First-principles data

r²SCAN+rVV10 predicts that Pb2SbAt (R-3m) has an interband ε2 (0.5 eV) of 2.7, an interband ε2 (0.75 eV) of 5.6, an interband ε2 (1 eV) of 8.5, an interband ε2 (1.25 eV) of 12, an interband ε2 (1.5 eV) of 21 and an interband ε2 (2 eV) of 40.

DFT-r2SCAN gives LaAg4Al (Cmmm) an interband ε2 (0.5 eV) of 72, an interband ε2 (0.75 eV) of 59, an interband ε2 (1 eV) of 40, an interband ε2 (1.25 eV) of 24, an interband ε2 (1.5 eV) of 16 and an interband ε2 (2 eV) of 10.

DFT-r2SCAN gives BaPd2Ge (R-3m) an interband ε2 (3 eV) of 4.8 and an interband ε2 (5 eV) of 5.2.

DFT-r2SCAN predicts that BaMnAgP (P4/nmm) has an interband ε2 (3 eV) of 7.2 and an interband ε2 (5 eV) of 7.2.

DFT-r2SCAN gives Sr3YMg4 (P4/mmm) an interband ε2 (0.5 eV) of 75, an interband ε2 (0.75 eV) of 32, an interband ε2 (1 eV) of 17, an interband ε2 (1.25 eV) of 13, an interband ε2 (1.5 eV) of 10 and an interband ε2 (2 eV) of 10.

DFT-r2SCAN predicts that Mg5Cu6Al (Immm) has an interband ε2 (0.5 eV) of 62, an interband ε2 (0.75 eV) of 33, an interband ε2 (1 eV) of 20, an interband ε2 (1.25 eV) of 15, an interband ε2 (1.5 eV) of 16 and an interband ε2 (2 eV) of 29.

r²SCAN+rVV10 predicts that AuSn2Se (R-3m) has an interband ε2 (0.5 eV) of 52, an interband ε2 (0.75 eV) of 45, an interband ε2 (1 eV) of 43, an interband ε2 (1.25 eV) of 33, an interband ε2 (1.5 eV) of 33 and an interband ε2 (2 eV) of 26.

DFT-r2SCAN gives Sr2Pt4AlSi3 (P-4m2) an interband ε2 (0.5 eV) of 89, an interband ε2 (0.75 eV) of 57, an interband ε2 (1 eV) of 39, an interband ε2 (1.25 eV) of 24, an interband ε2 (1.5 eV) of 18 and an interband ε2 (2 eV) of 11.